First-principles data

| Crystal | Space group | Theory | Result |
|---|---|---|---|
| Sn4CuRh3Sr2 | P-4m2, No. 115 | r2SCAN meta-GGA | formation energy relative to the convex hull 42 meV/atom; cohesive energy 4.26 eV/atom; DOS at the Fermi level 0.54 per eV per atom; bare electronic specific heat coefficient γ 12.7 mJ/(mol K²); calculated density 7.61 g/cc; formation enthalpy with spin-orbit coupling -0.568 eV/atom |
| Ga3Mo4Zr2C3 | C2/c, No. 15 | r2SCAN meta-GGA | formation energy relative to the convex hull 0.0 meV/atom; cohesive energy 5.90 eV/atom; DOS at the Fermi level 0.47 per eV per atom; bare electronic specific heat coefficient γ 13.3 mJ/(mol K²); calculated density 7.96 g/cc |
| W6V5Nb | Immm, No. 71 | r2SCAN meta-GGA | formation energy relative to the convex hull 43 meV/atom; cohesive energy 6.52 eV/atom; DOS at the Fermi level 0.79 per eV per atom; bare electronic specific heat coefficient γ 22.4 mJ/(mol K²); calculated density 13.54 g/cc; formation enthalpy with spin-orbit coupling -0.037 eV/atom |
| Pd4Ca2Ge3Sb | P-4m2, No. 115 | r2SCAN meta-GGA | formation energy relative to the convex hull 59 meV/atom; cohesive energy 4.17 eV/atom; DOS at the Fermi level 0.44 per eV per atom; bare electronic specific heat coefficient γ 10.3 mJ/(mol K²); calculated density 7.09 g/cc; formation enthalpy with spin-orbit coupling -0.690 eV/atom |
| NiZr2Sb | Amm2, No. 38 | PBEsol+DMFT | Sommerfeld coefficient 9.224 mJ/(mol K²) |
| Zn4Cu7Ge | P-1, No. 2 | r2SCAN meta-GGA | formation energy relative to the convex hull 39 meV/atom; cohesive energy 3.13 eV/atom; DOS at the Fermi level 0.24 per eV per atom; bare electronic specific heat coefficient γ 6.7 mJ/(mol K²); calculated density 8.67 g/cc |
| ZnAgSrGe2 | I-4m2, No. 119 | r2SCAN meta-GGA | formation energy relative to the convex hull 0.0 meV/atom; cohesive energy 3.18 eV/atom; DOS at the Fermi level 0.21 per eV per atom; bare electronic specific heat coefficient γ 2.55 mJ/(mol K²); calculated density 6.47 g/cc |
| CoHfSc2 | Cmcm, No. 63 | r2SCAN meta-GGA | formation energy relative to the convex hull 90 meV/atom; cohesive energy 4.90 eV/atom; DOS at the Fermi level 0.67 per eV per atom; bare electronic specific heat coefficient γ 6.36 mJ/(mol K²); calculated density 6.85 g/cc; formation enthalpy with spin-orbit coupling -0.119 eV/atom |